First-principles data

| compound | space group | method | hole Fröhlich polaron binding energy [meV] | electron polaron binding energy (Fröhlich model) [meV] |
|---|---|---|---|---|
| Sr₃YIrO₆ | R3̄c | r2SCAN | 249 | 191 |